First-principles data

DFT-r2SCAN gives Rb$_4$Tc$_6$S$_{13}$ (#15) a volume of the conventional unit cell (Z = 4) of 2283 Å³.

DFT-PBEsol gives ScCoAgZn (Imm2) a conventional cell volume of 119.1 Å³, a number of formula units Z of 2 and a volume per atom of 14.89 Å³.

SevenNet-0 (machine-learned potential) predicts that YAlB$_2$O$_6$ (#148) has a conventional cell volume (hexagonal axes) of 299.7 Å³ and a number of atoms in the cell of 30.

TM predicts that Hg$_2$SiGeO$_6$ (#148) has a volume of the unit cell (hexagonal axes) of 306.4 Å³ and a number of formula units Z of 3.

DFT-PBEsol gives GeSiO$_4$ (#4) a cell volume of 177.2 Å³ and a number of formula units Z of 2.

DFT-HSE06 gives CuInSi$_2$As$_4$ (#111) a cell volume of 179.3 Å³ and a number of atoms in the cell of 8.

PET-OMat-S (machine-learned potential) gives LaIr$_3$Ni$_2$ (#191) a unit cell volume of 99.13 Å³, a number of formula units Z of 1 and a volume per atom of 16.52 Å³.

r2SCAN+SOC predicts that BeLi$_2$Cl$_4$ (#121) has a volume of the conventional unit cell of 303.3 Å³ and a number of formula units Z of 2.

DFT-PBE predicts that MgCd2S2Se (P3m1) has a volume of the conventional unit cell of 158.1 Å³, a number of formula units Z of 1 and a volume per atom of 26.34 Å³.

DFT-r2SCAN gives CsRbKAt$_3$ (#12) a unit cell volume of 1319 Å³, a number of atoms in the cell of 24 and a volume per atom of 54.94 Å³.

DFT-PBE gives BaNi$_2$As$_2$ (#12) a cell volume of 207.0 Å³ and a number of formula units Z of 2.

r2SCAN+SOC predicts that AlTlP$_2$ (#122) has a unit-cell volume of 375.6 Å³ and a number of atoms in the cell of 16.

DFT-HSE06 gives La$_3$Y$_5$O$_{12}$ (#6) a unit cell volume of 297.6 Å³, a number of formula units Z of 1 and a volume per atom of 14.88 Å³.

DFT-r2SCAN predicts that iron orthogermanate (#227) has a cell volume V (Z = 8) of 591.4 Å³.

DFT-r2SCAN predicts that Ca$_3$GaN$_3$ (#160) has a unit cell volume (hexagonal axes, Z = 3) of 352.2 Å³ and a volume per atom of 16.77 Å³.

DFT-PBEsol predicts that NaInSe$_2$ (#166) has a conventional cell volume (hexagonal axes) of 285.7 Å³ and a number of formula units Z of 3.

r2SCAN+D3(BJ) predicts that CdI2 (P-3m1) has a volume of the unit cell (24 atoms) of 868.9 Å³ and a volume per atom of 36.21 Å³.

DFT-r2SCAN gives In$_4$P$_2$AsSb (#156) a unit cell volume of 229.5 Å³ and a number of formula units Z of 1.

PET-OMAD-S (machine-learned potential) predicts that zinc silicate-V (#74) has a unit cell volume of 554.5 Å³, a number of formula units Z of 8 and a volume per atom of 9.902 Å³.

MACE-MPA-0 (machine-learned potential) gives Y$_4$AsSb$_3$ (#65) a unit cell volume of 460.0 Å³ and a number of atoms in the cell of 16.

DFT-PBEsol predicts that Ta2MoGa2 (P4/mbm) has a unit-cell volume of 157.4 Å³, a number of formula units Z of 2 and a volume per atom of 15.74 Å³.

DFT-r2SCAN predicts that CdInPTe (#160) has a unit cell volume (hexagonal axes, 12 atoms) of 360.2 Å³ and a volume per atom of 30.02 Å³.

DFT-PBEsol gives La$_2$AsN (#123) a conventional cell volume of 95.10 Å³ and a number of atoms in the cell of 4.

rSCAN gives AuI (F-43m) a volume of the conventional unit cell (Z = 4) of 269.7 Å³.

PET-MAD-S 1.6 (machine-learned potential) predicts that SrAgSi (P63/mmc) has a unit cell volume of 150.6 Å³ and a number of atoms in the cell of 6.

DFT-r2SCAN predicts that Ba$_2$SrTi$_2$O$_7$ (#166) has a volume of the unit cell (hexagonal axes) of 1107 Å³ and a number of formula units Z of 6.

revPBE gives CsGdZnTe$_3$ (#63) a volume of the conventional unit cell (Z = 4) of 968.6 Å³.

PET-OMAD-S (machine-learned potential) predicts that GeIn (#221) has a volume of the conventional unit cell (Z = 1) of 43.53 Å³.

DFT (LDA) predicts that GaAl$_3$P$_2$Bi$_2$ (#160) has a volume of the unit cell (hexagonal axes, 24 atoms) of 608.6 Å³.

PET-OMat-S (machine-learned potential) predicts that LaAuCuSn2 (P4/nmm) has a unit-cell volume of 232.1 Å³ and a number of atoms in the cell of 10.

DFT-r2SCAN gives Sc$_5$FeTe$_6$ (#162) a volume of the unit cell of 302.7 Å³ and a number of formula units Z of 1.

rev-vdW-DF2 predicts that RuIr$_2$Cu (#123) has a unit cell volume (Z = 1) of 54.27 Å³.